PtPd2Sc5 (I4/mcm) / r2SCAN / plasma frequency 2.08 eV / rms Fermi velocity 1.74 ×10⁵ m/s / resistivity times mean free path 22.3 ×10⁻¹⁶ Ω m² / lowest plasma frequency 1.65 eV / highest plasma frequency 2.26 eV / resistivity times mean free path along best axis 19.4 ×10⁻¹⁶ Ω m²
Be5Zr (P6/mmm) / r2SCAN / plasma frequency 3.58 eV / rms Fermi velocity 4.27 ×10⁵ m/s / resistivity times mean free path 19.6 ×10⁻¹⁶ Ω m² / lowest plasma frequency 3.50 eV / highest plasma frequency 3.62 eV / resistivity times mean free path along best axis 19.0 ×10⁻¹⁶ Ω m²
Zr3As2P (Immm) / r2SCAN / plasma frequency 4.83 eV / rms Fermi velocity 6.14 ×10⁵ m/s / resistivity times mean free path 13.7 ×10⁻¹⁶ Ω m² / lowest plasma frequency 3.19 eV / highest plasma frequency 6.21 eV / resistivity times mean free path along best axis 8.81 ×10⁻¹⁶ Ω m²
Ga2Rh3Sc (P-3m1) / r2SCAN / plasma frequency 3.82 eV / rms Fermi velocity 5.79 ×10⁵ m/s / resistivity times mean free path 21.0 ×10⁻¹⁶ Ω m² / lowest plasma frequency 3.44 eV / highest plasma frequency 3.99 eV / resistivity times mean free path along best axis 19.7 ×10⁻¹⁶ Ω m²